{"compound": "VSiF₆", "space_group": "R3̄, no. 148", "method": "r²SCAN+U", "E_VBM − E_VBM(opposite spin) [eV]": 4.83, "absolute difference between majority- and minority-spin CBM energies [eV]": 0.60}
{"compound": "Ti₂ON₂", "space_group": "P1, no. 1", "method": "DFT (r2SCAN)", "elastic stiffness constant C44 [GPa]": 116, "elastic stiffness constant C55 [GPa]": 117, "elastic stiffness constant C66 [GPa]": 118, "elastic stiffness constant C14 [GPa]": 2.3, "elastic stiffness constant C15 [GPa]": -1.9, "elastic stiffness constant C16 [GPa]": -1.7}
{"compound": "Ga2(HPO3)3", "space_group": "P63/m", "system": "at 600 K", "method": "DFT (r2SCAN)", "cubic anharmonicity of the forces at classical thermal amplitudes as a percentage of the harmonic term": 20, "percentage share of four-phonon interactions in the scattering of heat-conducting phonons": 34, "percentage of lattice thermal conductivity from wave-like tunnelling": 34}
{"compound": "tetragonal Nb₅Ge₃", "system": "under 10 GPa", "method": "HSEsol", "average DOS within approximately ±0.4 eV of the Fermi level [states/eV per atom]": 0.325}
{"compound": "CdTe", "space_group": "P6₄22, no. 181", "system": "Hᵢ center, defect formation energy minimized over growth conditions", "method": "r²SCAN+rVV10 with HSE06 band edges", "ΔHf (EF = E_VBM + Eg/2) [eV]": 1.45}
{"compound": "Rb3TbY2S6", "space_group": "C2/m", "method": "r²SCAN+rVV10", "cell volume per atom [A^3/atom]": 27.0}
{"compound": "Al₂SeS₂", "space_group": "I4₁md, no. 109", "method": "r²SCAN+rVV10 and r²SCAN", "peak electromechanical coupling k² of the shear thickness mode [%]": 1.2, "maximum clamped-film piezoelectric constant e31,f [C/m²]": 0.19, "max. energy harvesting FoM [GPa]": 0.66}
{"compound": "PtCaH₃", "space_group": "C2/c, no. 15", "method": "DFT (r2SCAN)", "electron effective mass [m_e]": 0.45}
{"compound": "Sc₂Si₄O₁₁", "space_group": "P1̄, no. 2", "system": "under 6 GPa", "method": "DFT (LDA)", "remark": "doubtful: it relaxed to a cell whose proportions differ from the given one's by over 8%", "orientationally averaged effective hole mass (harmonic average) [m_e]": 2.463}
{"compound": "CaAgP", "space_group": "Pnma", "method": "DFT (r2SCAN)", "bulk elastic modulus [GPa]": 73}
{"compound": "Cu₂MgSiS₄(010) with an AlSb(110) overlayer", "method": "r²SCAN+rVV10", "interfacial work of separation [J/m2]": 0.61, "d_min (film–substrate) [Å]": 2.49, "interface dipole (ID) [eV]": 0.17}
{"compound": "ZnPdIr₈B₆", "space_group": "Pmmm, no. 47", "system": "193Ir nuclear gamma resonance (NGR) spectrum", "method": "DFT (r2SCAN)", "average Mössbauer isomer shift (IS) referenced to iridium metal [mm/s]": -0.45}
{"compound": "CdMgC₂N₄", "space_group": "R3̄m, no. 166", "system": "1:1 superlattice", "method": "DFT-PBEsol", "bulk elastic modulus [GPa]": 99}
{"compound": "ZnLi₂SiTe₄", "space_group": "I4̄2m, no. 121", "method": "r²SCAN+rVV10", "density [g/cm^3]": 4.52, "energy relative to the most stable decomposition products [meV/atom]": 29, "atomisation energy per atom [eV atom⁻¹]": 3.06}
{"compound": "Pb₃Zr₅Se", "space_group": "P6₃/mcm, no. 193", "method": "DFT (r2SCAN)", "phonon contribution to the Helmholtz free energy (T = 50 K) [meV/atom]": 24, "phonon contribution to the Helmholtz free energy (T = 100 K) [meV/atom]": 19, "phonon contribution to the Helmholtz free energy (T = 200 K) [meV/atom]": -4, "phonon contribution to the Helmholtz free energy (T = 298 K) [meV/atom]": -38, "phonon contribution to the Helmholtz free energy (T = 600 K) [meV/atom]": -188, "phonon contribution to the Helmholtz free energy (T = 1000 K) [meV/atom]": -446}
{"compound": "CuCaBaO₃ (111̄)", "space_group": "C2/m, no. 12", "system": "terminated by Ba over O", "method": "DFT (r2SCAN)", "on-site magnetic moment μ of the outermost Cu atoms [μ_B]": 0.27}
{"compound": "PtPdNb", "space_group": "Imm2, no. 44", "method": "DFT (r2SCAN)", "calculated band gap Eg [eV]": 0.00}
{"compound": "In₂ZnAu", "space_group": "Amm2, no. 38", "method": "DFT (r2SCAN)", "DOS at EF [per eV per atom]": 0.30}
{"compound": "L12 Rh₃Sc", "method": "rev-vdW-DF2", "lattice constant a [Å]": 3.899, "measured": "a = 3.898 Å (ordered Cu3Au type)"}
{"compound": "defect chalcopyrite CdGa2Te4", "space_group": "I-4", "system": "at 300 K", "method": "r²SCAN+rVV10", "κL ∥ a (within one 100 nm grain) [W m-1 K-1]": 1.9, "lattice contribution to the thermal conductivity along b within one grain of size 100 nm [W m-1 K-1]": 1.9, "κL along c in a single 100 nm grain [W m-1 K-1]": 2.1}
{"compound": "NiCeNa₂F₈", "space_group": "P1̄, no. 2", "method": "r²SCAN+U", "ΔE to next VB (same spin) [eV]": 0.10}
{"compound": "CaGeO3 perovskite", "space_group": "Pnma", "method": "r²SCAN, harmonic", "min. optical phonon freq. at Γ (DFT-r2SCAN, neg. if imag.) [cm^-1]": 150, "highest optical phonon frequency at the Gamma point calculated with r2SCAN without LO/TO splitting [cm^-1]": 794, "r2SCAN minimum phonon frequency ω_min over cell-doubling modes (< 0 if imaginary) [cm^-1]": 105, "phonon ω_min (r2SCAN, negative if imaginary, else 0) [cm^-1]": 0, "r²SCAN maximum phonon frequency ω_max [cm^-1]": 794, "average phonon frequency (r2SCAN) [cm^-1]": 368}
{"compound": "CuAl(112̄) with a V₂AlC(101̄0) overlayer", "method": "r²SCAN+rVV10", "interfacial work of separation [J/m2]": 2.65, "d_min (film–substrate) [Å]": 2.06, "work function difference (film minus the substrate) [eV]": 0.125}
{"compound": "SrBa₂O₃", "space_group": "Immm, no. 71", "system": "Oᵢ center", "method": "r²SCAN with HSE06 band edges", "remark": "further charges may be stable", "(0/−2) level relative to the valence band maximum [eV]": 2.35, "(0/−2) level's depth below the conduction band minimum [eV]": 1.19}